Calculated properties

alpha-O5V2 | r2SCAN+rVV10 and r2SCAN | Fröhlich coupling constant α for electrons: 2.80 | electron polaron stabilization energy: 255 meV | hole Fröhlich coupling constant: 3.08 | hole polaron stabilization energy: 290 meV
Li2Al2Si3O10·2H2O (Fdd2) | DFT-r2SCAN | Fröhlich coupling constant α for electrons: 3.13 | electron polaron stabilization energy: 216 meV | effective mass of the electron polaron: 1.0 mₑ | average longitudinal optical (LO) phonon energy: 66 meV
CuSbSe3Sr (P2_1/m) | r2SCAN+rVV10 and r2SCAN | Fröhlich coupling constant α for electrons: 1.24 | electron polaron stabilization energy: 27 meV | hole Fröhlich coupling constant: 3.15 | hole polaron stabilization energy: 70 meV | average longitudinal optical (LO) phonon energy: 21 meV
Bi2INdO4 (P4/mmm) | DFT-r2SCAN | Fröhlich coupling constant α for electrons: 1.30 | electron polaron stabilization energy: 52 meV | effective mass of the electron polaron: 0.30 mₑ | average longitudinal optical (LO) phonon energy: 40 meV